First-principles data

Task: estimate the PBEsol+DMFT result for MnCoZrSi2 (space group I-4m2).
Answer: maximum dynamically screened moment of a d shell in the paramagnetic state 1.560 μB, instantaneous d-shell moment (maximum over sites) 2.320 μB and quasiparticle mass enhancement 3.014

Q: What does PBEsol+DMFT give for orthorhombic calcium copper oxide (CaCu2O3) (space group Pmmn) (biaxial ε∥ = -1%, (001) plane)?
A: The maximum dynamically screened moment of a d shell in the paramagnetic state is 0.818 μB and the instantaneous d-shell moment (maximum over sites) is 0.929 μB.

Task: estimate the PBEsol+DMFT result for MoGe (space group P213).
Answer: maximum dynamically screened moment of a d shell in the paramagnetic state 0.157 μB, instantaneous d-shell moment (maximum over sites) 1.770 μB and quasiparticle mass enhancement 1.141

Task: estimate the PBEsol+DMFT result for tetragonal Rh-Co-Al compound Rh2CoAl2 (space group I4/mmm).
Answer: maximum dynamically screened moment of a d shell in the paramagnetic state 1.891 μB and instantaneous d-shell moment (maximum over sites) 2.004 μB

Q: What does PBEsol+DMFT give for orthorhombic Ti-Cr-Ga compound Ti6CrGa5 (space group Immm)?
A: The maximum dynamically screened moment of a d shell in the paramagnetic state is 0.316 μB, the instantaneous d-shell moment (maximum over sites) is 1.970 μB and the quasiparticle mass enhancement is 1.241.

Task: estimate the PBEsol+DMFT result for a Fe-for-Co substitution (FeCo) in tetragonal CaCo2SiP (space group I4mm) (substituted fraction x = 1/10).
Answer: maximum dynamically screened moment of a d shell in the paramagnetic state 0.240 μB and instantaneous d-shell moment (maximum over sites) 1.678 μB

Q: What does PBEsol+DMFT give for tetragonal HfTiIr2Cu2Ga2 (space group P-4m2)?
A: The maximum dynamically screened moment of a d shell in the paramagnetic state is 0.132 μB, the instantaneous d-shell moment (maximum over sites) is 1.556 μB and the quasiparticle mass enhancement is 1.047.

Q: What does PBEsol+DMFT give for orthorhombic Y2Mn2FeCoGe4 (space group C222)?
A: The maximum dynamically screened moment of a d shell in the paramagnetic state is 2.996 μB and the instantaneous d-shell moment (maximum over sites) is 3.277 μB.

Q: What does PBEsol+DMFT give for tetragonal Co-Pt-Sn compound CoPt2Sn (space group P4/mmm) (constrained to the RhPt2Sn lattice)?
A: The maximum dynamically screened moment of a d shell in the paramagnetic state is 1.334 μB, the instantaneous d-shell moment (maximum over sites) is 1.753 μB and the quasiparticle mass enhancement is 3.967.

Q: What does PBEsol+DMFT give for a (10-11) film of Fe3SnGe (about 8 Å thick (on the ordered crystal's own axes))?
A: The maximum dynamically screened moment of a d shell in the paramagnetic state is 2.068 μB and the instantaneous d-shell moment (maximum over sites) is 2.462 μB.

Task: estimate the PBEsol+DMFT result for cubic vanadium germanide (VGe) (space group P213).
Answer: maximum dynamically screened moment of a d shell in the paramagnetic state 0.206 μB, instantaneous d-shell moment (maximum over sites) 1.911 μB and quasiparticle mass enhancement 1.297

Q: What does PBEsol+DMFT give for rhombohedral Co-Au compound CoAu6 (space group R-3m)?
A: The maximum dynamically screened moment of a d shell in the paramagnetic state is 1.844 μB and the instantaneous d-shell moment (maximum over sites) is 1.956 μB.

Q: What does PBEsol+DMFT give for hexagonal manganese mercury gallium carbide (Mn4HgGaC2) (space group P-6m2)?
A: The maximum dynamically screened moment of a d shell in the paramagnetic state is 2.119 μB and the instantaneous d-shell moment (maximum over sites) is 2.722 μB.

Task: estimate the PBEsol+DMFT result for a neutral vacant Rb site (VRb) (7-fold site) in triclinic rubidium rhodium fluoride (Rb3RhF6) (space group P-1) (30-atom supercell).
Answer: maximum dynamically screened moment of a d shell in the paramagnetic state 0.024 μB and instantaneous d-shell moment (maximum over sites) 0.856 μB

Q: What does PBEsol+DMFT give for rhombohedral gold copper fluoride (AuCuF6) (space group R-3)?
A: The maximum dynamically screened moment of a d shell in the paramagnetic state is 0.349 μB and the instantaneous d-shell moment (maximum over sites) is 0.983 μB.

Q: What does PBEsol+DMFT give for tetragonal Co-Ag-Al compound CoAg6Al (space group P4/mmm) (biaxial ε∥ = +1.5%, (001) plane)?
A: The maximum dynamically screened moment of a d shell in the paramagnetic state is 1.735 μB and the instantaneous d-shell moment (maximum over sites) is 1.889 μB.

Task: estimate the PBEsol+DMFT result for tetragonal V-W compound VW8 (space group I4/mmm).
Answer: maximum dynamically screened moment of a d shell in the paramagnetic state 0.081 μB, instantaneous d-shell moment (maximum over sites) 1.771 μB and quasiparticle mass enhancement 1.034

Q: What does PBEsol+DMFT give for Co2TaSi2 (space group I4/mmm) (-1.2% biaxial strain in the (100) plane)?
A: The maximum dynamically screened moment of a d shell in the paramagnetic state is 0.099 μB, the instantaneous d-shell moment (maximum over sites) is 1.330 μB and the quasiparticle mass enhancement is 1.208.

Q: What does PBEsol+DMFT give for monoclinic calcium cobalt nitride (Ca2Co2N3) (space group C2/m) (at 10 GPa)?
A: The maximum dynamically screened moment of a d shell in the paramagnetic state is 0.401 μB, the instantaneous d-shell moment (maximum over sites) is 1.629 μB and the quasiparticle mass enhancement is 1.496.

Q: What does PBEsol+DMFT give for monoclinic Re-Pd compound Re3Pd5 (space group P2/m) (constrained to the Mn3Pd5 lattice)?
A: The maximum dynamically screened moment of a d shell in the paramagnetic state is 0.037 μB, the instantaneous d-shell moment (maximum over sites) is 0.807 μB and the quasiparticle mass enhancement is 1.023.

Q: What does PBEsol+DMFT give for monoclinic titanium niobium tantalum carbide (TiNb2TaC4) (space group P2/m) (strained +3.6% in shear between [100] and [010])?
A: The maximum dynamically screened moment of a d shell in the paramagnetic state is 0.089 μB, the instantaneous d-shell moment (maximum over sites) is 1.653 μB and the quasiparticle mass enhancement is 1.051.

Task: estimate the PBEsol+DMFT result for trigonal titanium lead oxide (Ti6Pb2O) (space group P-3m1).
Answer: maximum dynamically screened moment of a d shell in the paramagnetic state 0.310 μB, instantaneous d-shell moment (maximum over sites) 1.676 μB and quasiparticle mass enhancement 1.377

Q: What does PBEsol+DMFT give for a neutral Ca-on-Cs antisite in Cs2CaMnF6 (space group Fm-3m) (30-atom cell)?
A: The maximum dynamically screened moment of a d shell in the paramagnetic state is 4.925 μB and the instantaneous d-shell moment (maximum over sites) is 4.932 μB.

Task: estimate the PBEsol+DMFT result for tetragonal Co-Pt compound Co5Pt4(100) (space group I4/mmm) (d_slab = 7.8 Å).
Answer: maximum dynamically screened moment of a d shell in the paramagnetic state 1.680 μB, instantaneous d-shell moment (maximum over sites) 1.944 μB and quasiparticle mass enhancement 3.800